{"formula": "NaCu3TiSe4", "sg": "Cm", "xc": "HSE06 hybrid DFT", "unit-cell volume [Å³]": 786.2, "number of atoms in the cell": 36, "volume per atom [Å³]": 21.84}
{"formula": "Pb3(PO4)2", "sg": "C2/c", "xc": "r2SCAN meta-GGA", "unit-cell volume [Å³]": 793.0, "number of formula units Z": 4}
{"formula": "CaCu5-type LaCo5", "xc": "DFT (PBEsol)", "unit-cell volume [Å³]": 82.51, "number of formula units Z": 1, "volume per atom [Å³]": 13.75}
{"formula": "AgCoCl4", "sg": "P-1", "xc": "r2SCAN+rVV10", "unit-cell volume [Å³]": 242.4, "number of atoms in the cell": 12}
{"formula": "SrCu2Al3", "sg": "P6/mmm", "xc": "SevenNet-l3i5 (machine-learned potential)", "unit-cell volume [Å³]": 110.1, "number of formula units Z": 1}
{"formula": "ordered Cd0.75Zn0.25Te", "sg": "Pmm2", "xc": "r2SCAN meta-GGA", "unit-cell volume (8 atoms) [Å³]": 267.7}
{"formula": "RbCaAu2As2", "sg": "P-6m2", "xc": "r2SCAN meta-GGA", "unit-cell volume (Z = 1) [Å³]": 157.1, "volume per atom [Å³]": 26.18}
{"formula": "Ge3N4", "sg": "I-43d", "xc": "PET-OMat-S (machine-learned potential)", "unit-cell volume [Å³]": 326.1, "number of atoms in the cell": 28, "volume per atom [Å³]": 11.65}
{"formula": "Mg9Gd2Os4Zn8", "sg": "I-42m", "xc": "PBE+U", "unit-cell volume [Å³]": 922.8, "number of atoms in the cell": 46, "volume per atom [Å³]": 20.06}
{"formula": "Sr2CaUN4", "sg": "P2/m", "xc": "r2SCAN meta-GGA", "unit-cell volume [Å³]": 130.2, "number of atoms in the cell": 8}
{"formula": "ordered Hf0.5Zr0.5SnS4", "sg": "Pm", "xc": "r2SCAN+D3(BJ)", "unit-cell volume (12 atoms) [Å³]": 275.1, "volume per atom [Å³]": 22.93}
{"formula": "SnO2", "sg": "P3121", "xc": "DFT-LDA", "unit-cell volume [Å³]": 138.8, "number of atoms in the cell": 9}
{"formula": "MnNp2I8", "sg": "C2/m", "xc": "r2SCAN+U+rVV10", "unit-cell volume [Å³]": 836.0, "number of atoms in the cell": 22, "volume per atom [Å³]": 38.00}
{"formula": "CaPdCuSi2", "sg": "I-4m2", "xc": "r2SCAN meta-GGA", "unit-cell volume [Å³]": 167.6, "number of formula units Z": 2}
{"formula": "Na3La2CeS6", "sg": "C2/m", "xc": "r2SCAN+rVV10", "unit-cell volume (Z = 2) [Å³]": 597.6}
{"formula": "corundum-type Ti2O3", "sg": "R-3c", "xc": "r2SCAN meta-GGA", "unit-cell volume (hexagonal axes, 30 atoms) [Å³]": 309.3, "volume per atom [Å³]": 10.31}
{"formula": "B82 Ni2In", "xc": "DFT (PBE)", "unit-cell volume (Z = 2) [Å³]": 84.96}
{"formula": "SrMg2P2O8", "sg": "R-3", "xc": "r2SCAN meta-GGA", "unit-cell volume (hexagonal axes) [Å³]": 438.7, "number of atoms in the cell": 39, "volume per atom [Å³]": 11.25}
{"formula": "KRbLi2I4", "sg": "Amm2", "xc": "DFT-LDA", "unit-cell volume [Å³]": 565.2, "number of formula units Z": 2}
{"formula": "chalcopyrite ZnGeP2", "sg": "I-42d", "xc": "r2SCAN meta-GGA", "unit-cell volume [Å³]": 318.3, "number of formula units Z": 4}
{"formula": "AgCaAlAs2", "sg": "Pmmm", "xc": "PBE+D4", "unit-cell volume [Å³]": 132.5, "number of formula units Z": 1}
{"formula": "VMn2Sb3", "sg": "P6322", "xc": "r2SCAN meta-GGA", "unit-cell volume (12 atoms) [Å³]": 258.8}
{"formula": "SnGe2SeTe2", "sg": "Cm", "xc": "DFT (PBEsol)", "unit-cell volume [Å³]": 316.9, "number of atoms in the cell": 12}
{"formula": "AuCuSn2", "sg": "R3", "xc": "DFT (PBE)", "unit-cell volume (hexagonal axes, 36 atoms) [Å³]": 779.1, "volume per atom [Å³]": 21.64}
{"formula": "AgNiSn", "sg": "F-43m", "xc": "rSCAN", "unit-cell volume (12 atoms) [Å³]": 217.9}
{"formula": "chalcopyrite CuGaSe2", "sg": "I-42d", "xc": "PET-MAD-S 1.6 (machine-learned potential)", "unit-cell volume (16 atoms) [Å³]": 350.1}
{"formula": "ThNBr", "sg": "P4/nmm", "xc": "r2SCAN+rVV10", "unit-cell volume [Å³]": 127.1, "number of atoms in the cell": 6}
{"formula": "YZn2MoO6", "sg": "C2/m", "xc": "r2SCAN meta-GGA", "unit-cell volume (40 atoms) [Å³]": 507.2}
{"formula": "RbTa(PO4)2", "sg": "C2/m", "xc": "r2SCAN meta-GGA", "unit-cell volume (Z = 2) [Å³]": 380.4}
{"formula": "YSc2AlN4", "sg": "Cccm", "xc": "r2SCAN meta-GGA", "unit-cell volume [Å³]": 372.9, "number of atoms in the cell": 32, "volume per atom [Å³]": 11.65}
{"formula": "SrAg2S2", "sg": "P-3m1", "xc": "DFT-LDA", "unit-cell volume (Z = 1) [Å³]": 102.3, "volume per atom [Å³]": 20.45}
{"formula": "Ca2Pd5Sn", "sg": "I4mm", "xc": "r2SCAN meta-GGA", "unit-cell volume [Å³]": 288.6, "number of atoms in the cell": 16}